Simulation summary

Crystal	Space group	Case	Method	Remark	Result
TaP	I41md	holes	HSE06 + spin-orbit coupling	-	Seebeck coefficient at 900 K (doping 1e+18 per cm³) -19 μV/K; Seebeck coefficient at 900 K (doping 1e+19 per cm³) -16 μV/K; Seebeck coefficient at 900 K (doping 1e+20 per cm³) 13 μV/K; Seebeck coefficient at 900 K (doping 1e+21 per cm³) 62 μV/K
SrCaGaGeN	P2<sub>1</sub>/m, monoclinic	hole carriers	r²SCAN + spin-orbit coupling	The undoped crystal's own electrons and holes change the coefficient by 10 μV/K or more up to 10¹⁸ per cm³ at 300 K, up to 10¹⁹ at 600 K and up to 10²⁰ at 900 K, and the second set's often at heavier doping and lower temperature too. Those values hang on the gap, and on giving electrons and holes the same relaxation time. r2SCAN usually makes a gap too narrow. HSE06 gives these bands a gap of 0.49 eV	Seebeck coefficient at 900 K (doping 1e+18 per cm³) 106 μV/K; Seebeck coefficient at 900 K (doping 1e+19 per cm³) 126 μV/K; Seebeck coefficient at 900 K (doping 1e+20 per cm³) 166 μV/K; Seebeck coefficient at 900 K (doping 1e+21 per cm³) 55 μV/K
Li<sub>2</sub>NpZrO<sub>6</sub>	R3, rhombohedral	-	DFT (r2SCAN)	-	energy above hull 53 meV/atom; cohesive energy 6.04 eV/atom; density 6.23 g/cm³; formation energy with spin-orbit coupling -3.045 eV/atom
Ba<sub>2</sub>Pd<sub>3</sub>AuSb<sub>4</sub>	P-4m2, tetragonal	-	r²SCAN+rVV10	-	electrons per atom (filled shells, Sb 5s) 1.7; band centre from the Fermi level (filled shells, Sb 5s) -9.48 eV; electrons per atom (filled shells, Sb 5p) 3.8; band centre from the Fermi level (filled shells, Sb 5p) -3.11 eV